Simulation summary

1. Ba2Zn2Ga2Cr7Sn2O22 in P-3m1, at 600 K: r2SCAN+U median speed (heat carriers along the best direction) 2.0 km/s, median lifetime (heat carriers along the best direction) 4.5 ps
2. orthorhombic MgRuGa in Pmmm, ε_biax = +2.4% in the (100) plane: HISS volume 18.3 Å³/atom
3. trigonal Ti3STe5 in P3m1, at the lattice parameters of Zr3STe5: SCAN+rVV10 density of states within about 0.2 eV of the Fermi level 0.445 states/eV per atom
4. tetragonal HfTaMn2 in P4/mmm: OFR2 density of states within about 0.4 eV of the Fermi level 0.848 states/eV per atom, spin polarisation near the Fermi level -31.12 %, largest spin moment on one atom 0.385 μB